Rb3NaBe2F8 in #164
functional: r2SCAN
G-modulus: 20.3 GPa
Young modulus: 51.4 GPa
Poisson's ratio (μ): 0.27
D_calc: 3.53 g/cc
bulk modulus under hydrostatic loading: 37.2 GPa
elastic anisotropy (universal index): 0.64

SrTiO3 (strontium titanium trioxide) in #99
functional: r2SCAN
sum of IR intensities: 10193 km/mol
maximum polar-mode LO frequency ωLO: 781 cm⁻¹

Ni2MnIn in #139
functional: r2SCAN
ε2 at 0.5 eV excluding the intraband (Drude) term: 9.3
ε2 at 0.75 eV excluding the intraband (Drude) term: 9.6
ε2 at 1 eV excluding the intraband (Drude) term: 12
ε2 at 1.25 eV excluding the intraband (Drude) term: 9.5
ε2 at 1.5 eV excluding the intraband (Drude) term: 11
ε2 at 2 eV excluding the intraband (Drude) term: 13

glassy Hf–Ti–O (28.7 at.% Hf, 4.7 at.% Ti and 66.7 at.% O)
functional: r2SCAN+rVV10
remark: a learned potential made the glass
300 K min. thermal conductivity (Cahill-Pohl): 0.97 W m-1 K-1
Cahill–Pohl κ_min in the high-temperature limit: 1.1 W m-1 K-1
longitudinal speed of sound: 5.03 km s⁻¹
vT: 2.61 km s⁻¹

Pd2P2O7 (palladium(II) diphosphate) in #15
functional: r2SCAN
calculated lowest direct bandgap: 1.26 eV

Ti2Mn2RhIrAl2 in P-4m2
functional: r2SCAN
maximum sphere-projected spin moment: 3.49 μB

Sc3OsC4 in #12
functional: HSE06 + SOC
intrinsic Seebeck coefficient along the least conductive principal axis at 300 K: 19 μV K⁻¹
intrinsic Seebeck coefficient along the least conductive principal axis at 600 K: 33 μV K⁻¹
intrinsic Seebeck coefficient along the least conductive principal axis at 900 K: 38 μV K⁻¹

YCrFeCoC in Pmmm, -4.5% biaxial strain in the (001) plane
functional: r2SCAN
magnetic moment: 0.76 Bohr magnetons per atom

La2ScCu in #99
functional: PET-OMat-S (machine-learned potential)
GH: 21.09 GPa
VRH-averaged elastic modulus E: 53.39 GPa
stiffness matrix element C11: 70.05 GPa
stiffness matrix element C12: 23.38 GPa
stiffness matrix element C13: 28.05 GPa
stiffness matrix element C33: 46.95 GPa

Pt2Bi3Te in #164
functional: r2SCAN+rVV10
Pt-5d N(EF) per eV per Pt atom: 0.17
Bi-6s N(EF) per eV per Bi atom: 0.027
Bi-6p N(EF) per eV per Bi atom: 0.60
Te-5s N(EF) per eV per Te atom: 0.025
Te-5p N(EF) per eV per Te atom: 0.19

Ca3Cu2Ga2 in #57
functional: r2SCAN
maximum ρλ over the transport axes: 56.1 ×10⁻¹⁶ Ω m²

Co(O2)F4 in #2
functional: r2SCAN+U+rVV10
D_calc: 3.22 g/cc

SrHg2O2Cl2 in #14, Li_Hg, on the 4e position, fractional coordinates 0.4, 0.67, 0.37
functional: DD-RSH-CAM
acceptor ionization energy (0/1−): 2.25 eV
(0/1−) defect level below the bottom of the conduction band: 2.02 eV

Ba3Ti2O7 in #139
functional: r2SCAN
mean atomic volume: 14.3 Å^3/atom

CoRuF5 in #15
functional: r2SCAN+U
minimum Co–F interatomic distance: 1.96 angstrom
minimum Ru–F interatomic distance: 1.96 angstrom

Cr2MoVN4 in #187, (11-20) surface, 5.5 Å thick
functional: PBEsol
work function: 4.20 eV